Simulation summary

Q: What does PBEsol give for Cd6 S1 Se4 Te1 in P3m1?
A: The unit cell volume is 343.9 Å³ and the number of atoms in the cell is 12.

Task: estimate the r2SCAN result for Mg2 O3 Zn1 in Immm.
Answer: unit cell volume 113.3 Å³ and number of atoms in the cell 12

Q: What does r2SCAN give for BaMoPO6 in P-31c?
A: The unit cell volume (18 atoms) is 246.1 Å³.

Q: What does PBEsol give for CsSr2O6I in R3?
A: The unit cell volume (hexagonal axes) is 534.9 Å³ and the number of formula units Z is 3.

Q: What does r²SCAN+rVV10 give for Cd3 Hg1 Se4 in P-4m2?
A: The unit cell volume is 228.4 Å³ and the number of formula units Z is 1.

Task: estimate the PBEsol result for Al1 Rh3 Zn2 in Cmmm.
Answer: unit cell volume (24 atoms) 314.5 Å³

Q: What does PBE give for C2 Li1 Na1 in Imm2?
A: The unit cell volume is 124.1 Å³ and the number of formula units Z is 2.

Q: What does MACE-MPA-0 (machine-learned potential) give for ordered Ti0.75Hf0.25Al2 in P3m1?
A: The unit cell volume (12 atoms) is 197.1 Å³.

Q: What does PBEsol give for Bi4 Cs3 K1 O24 Ra4 Te4 in P-42m?
A: The unit cell volume is 631.2 Å³, the number of atoms in the cell is 40 and the volume per atom is 15.78 Å³.

Q: What does r²SCAN+D4 give for S2 Sb4 Te1 in R-3m?
A: The unit cell volume (hexagonal axes) is 593.5 Å³ and the number of formula units Z is 3.

Task: estimate the PBEsol result for LaSi in P21/m.
Answer: unit cell volume 98.93 Å³ and number of atoms in the cell 4

Q: What does PET-OMAD-S+D3(BJ) (machine-learned potential) give for Na1 S1 Se1 Y1 in R3m?
A: The unit cell volume (hexagonal axes, Z = 3) is 268.4 Å³.